First-principles data

crystal	symmetry	theory	result
SnGeO2	P4mm	r²SCAN+rVV10	unit cell volume 61.40 Å³; number of atoms in the cell 4; volume per atom 15.35 Å³
NiCuAl	Cmcm	r²SCAN	cell volume 139.8 Å³; number of formula units Z 4
tetragonal TiIr₂Sn	I4/mmm	r²SCAN	unit cell volume 125.8 Å³; number of atoms in the cell 8
cubic Sr₃CdS₄	Pm3̄m	AM05	unit-cell volume 202.7 Å³; number of atoms in the cell 8